DFT results

With HSE06, we obtain for BaPtSn (space group P-6m2) a near-Fermi-level density of states (DOS, window half-width ≈ 0.4 eV) of 0.698 states/eV per atom.
With r²SCAN+rVV10, we obtain for rhombohedral NaInS₂ (101̄4) on monoclinic CaGa₄O₇ (110) a work of separation W_sep of 1.23 J/m², a shortest distance across the interface of 2.11 angstrom and a potential step due to the interface dipole of -0.28 eV.
With r²SCAN+rVV10, we obtain for cubic Cu (111) on monoclinic PbTi₃O₇ (001) a shortest distance across the interface of 1.99 angstrom and a potential step due to the interface dipole of 0.13 eV.
With r²SCAN+rVV10 shifted to the HSE06 gap, we obtain for C₆H₁₄CuO₈ (space group P2₁/c, #14) an E_onset (direct absorption, α = 1/μm) of 5.65 eV, a calculated absorption threshold measured from the band-gap energy of 1.25 eV, an E_onset (direct absorption, α = 10/μm) of 6.25 eV, an absorption coefficient at 589 nm from direct transitions of 0.00 per μm and a theoretical maximum power conversion efficiency of a 0.5 μm thick solar cell from direct absorption of 0.0 %.
With r2SCAN, we obtain for Y₂ScMgN (space group P4/mmm, #123) a NN Sc–N separation of 2.20 angstrom, a NN Y–N separation of 2.48 angstrom and a NN Y–Mg separation of 3.31 angstrom.
Calculations on holes in La₂PtO₄ (space group Cmce, #64) with HSE06 + SOC yield a thermopower at room temperature for a doping level of 1e+18 cm⁻³ of 648 μV/K, a thermopower at room temperature for a doping level of 1e+19 cm⁻³ of 450 μV/K, a thermopower at room temperature for a doping level of 1e+20 cm⁻³ of 264 μV/K and a thermopower at room temperature for a doping level of 1e+21 cm⁻³ of 142 μV/K.
Calculations on holes in barium carbonate (BaCO₃) (space group Pmmn, #59) with HSE06 + SOC yield a peak thermoelectric power factor per relaxation time at room temperature of 13 ×10¹⁰ W/(m K² s), a peak thermoelectric power factor per relaxation time at 600 K of 30 ×10¹⁰ W/(m K² s) and a peak thermoelectric power factor per relaxation time at 900 K of 39 ×10¹⁰ W/(m K² s).
Calculations on MgGaAlS₃Se (space group Cm, #8) with PBEsol yield a median ħω of optical transitions of 5.924 eV.